DFT results

| formula | theory | remark | electron barrier [eV] | hole barrier [eV] |
|---|---|---|---|---|
| V on Cd₂SeTe(110) | r2SCAN with HSE06 band edges | this method failed a lab check: a barrier's change between two contacts on one III–V crystal; this method failed a lab check: a barrier's change between two nitrides or other such compounds on Si or Ge | -0.36 | 1.46 |
| tetragonal CuAl₂(110)/cubic InAs(110) | r2SCAN+rVV10 with HSE06 band edges | this method failed a lab check: a barrier's change between two metals on one substrate | -0.54 | 0.83 |
| monolayer WSSe (S side down) on Cu(111) | r2SCAN+rVV10 with HSE06 band edges | this method failed a lab check: a barrier's change between two contacts, against spectra | 0.401 | 1.53 |
| ErGa₃ on InP(100) | r2SCAN with HSE06 band edges | this method failed its lab check; 4f levels left out | -0.17 | 1.50 |
| cubic ScAl₃(110)/cubic TlBr(110) | r2SCAN+rVV10 with HSE06 band edges | this method failed a lab check: a barrier's change between two metals on one substrate | -0.197 | 2.05 |
| orthorhombic Zr₂Se(100)/tetragonal SnO(001) | r2SCAN+rVV10 with HSE06 band edges | this method failed a lab check: a barrier's change between two metals on one substrate | -0.20 | 0.45 |
| cubic CoSi(110)/cubic TiPtSn(110) | r2SCAN+rVV10 with HSE06 band edges | this method failed a lab check: a barrier's change between two metals on one substrate | 0.46 | 0.74 |
| TaB on H-terminated diamond(001) | r2SCAN with HSE06 band edges | this method failed its lab check | 4.90 | 0.40 |
| bcc Ta(110)/tetragonal LuVO₄(110) | r2SCAN+rVV10 with HSE06 band edges | this method failed a lab check: a barrier's change between two metals on one substrate | 0.55 | 3.87 |
| tetragonal Nb₅Te₄(110)/orthorhombic GeSe(100) | r2SCAN+rVV10 with HSE06 band edges | this method failed a lab check: a barrier's change between two metals on one substrate | 0.55 | 0.78 |
| MgGa2 on Si(111) | r2SCAN with HSE06 band edges | this method failed its lab check | 0.54 | 0.58 |
| Heusler Co₂MnSn(110)/tetragonal CdSnP₂(110) | r2SCAN+rVV10 with HSE06 band edges | this method failed a lab check: a barrier's change between two metals on one substrate | 0.08 | 1.12 |